First-principles data

Within r2SCAN, against HSE06's band edges, a palladium-on-germanium substitution in scheelite hafnium germanate is found to have a defect's donor level, below the conduction-band bottom of 5.08 eV, a defect's acceptor level, above the valence-band top of 2.70 eV, a defect's deepest level, from the nearer band edge of 2.70 eV, a peak of the defect's emission of 2.44 eV and a defect's classical barrier to capture of 1.39 eV.
Within r2SCAN, against HSE06's band edges, N on O's site in SiO2 (Cm) is found to have a defect's donor level, below the conduction-band bottom of 6.27 eV, a depth of N's deepest level of 3.54 eV and a defect's acceptor level, above the valence-band top of 3.87 eV.